r2SCAN meta-GGA predicts that BaMg2Sn (P4/nmm) has a formation energy of -0.48 eV per atom.
r2SCAN+U gives LiMnFeO4 (Imma) a formation energy of -1.94 eV per atom.
MS-B86bl predicts that W2MoCrN4 (P-6m2, no. 187) (remark: doubtful: it includes the strain energy of another functional's geometry) has a formation energy of -0.07 eV per atom.
vdW-DF3-opt2 gives Li2In2GeS6 (Cc, no. 9) a formation energy of -0.81 eV per atom.